When MnVTi [Cmcm, #63] is calculated with r²SCAN, the volume of the conventional unit cell (24 atoms) is 345.4 Å³. We ran PET-OMat-S (machine-learned potential) on SnPtPd [P2_1/m, #11] and found that its volume of the conventional unit cell (6 atoms) is 107.5 Å³. When Zn3PdLa [P6_3/mmc, #194] is calculated with r²SCAN, the volume of the conventional unit cell (10 atoms) is 194.3 Å³. When Sn3SiGe2O12 [P2, #3] is calculated with PBE, the volume of the conventional unit cell is 290.8 Å³, the number of atoms in the cell is 18 and the volume per atom is 16.16 Å³. We ran r²SCAN on BeNd2BaO5 [I4/mcm, #140] and found that its volume of the conventional unit cell (Z = 4) is 483.8 Å³. When Ru2SrO6 [P-31m, #162] is calculated with r²SCAN, the volume of the conventional unit cell (Z = 1) is 123.8 Å³. We ran r²SCAN+rVV10 on ZrNBr [P4/mmm] and found that its volume of the conventional unit cell (3 atoms) is 64.17 Å³ and its volume per atom is 21.39 Å³. When V2TaGe2 [P4/mbm, #127] is calculated with PBEsol, the volume of the conventional unit cell (Z = 2) is 145.4 Å³ and the volume per atom is 14.54 Å³. We ran r²SCAN on Cr4MgSe8 [F-43m, #216] and found that its volume of the conventional unit cell (52 atoms) is 1144 Å³ and its volume per atom is 22.00 Å³. We ran r²SCAN on Ag3ScAs2O8 [C2/m, #12] and found that its volume of the conventional unit cell (Z = 2) is 373.8 Å³. When V4WC4 [P21/c] is calculated with r²SCAN, the volume of the conventional unit cell is 362.5 Å³ and the number of atoms in the cell is 36. When Mg4TaNb3N8 [R-3m] is calculated with r²SCAN, the volume of the conventional unit cell (hexagonal axes, 48 atoms) is 500.2 Å³.